When SrGeOSe2 (space group No. 19) is calculated with HSE06+D3, the cell volume V (20 atoms) is 456.6 Å³ and the volume per atom is 22.83 Å³.

When MoCo2Al3 (space group No. 123) is calculated with LDA, the cell volume V (6 atoms) is 73.16 Å³.

When SiC (space group Imm2) is calculated with PBE, the cell volume V (Z = 10) is 220.8 Å³.

When CsCl-type iron monoaluminide is calculated with PBEsol, the cell volume V is 23.03 Å³ and the number of atoms in the cell is 2.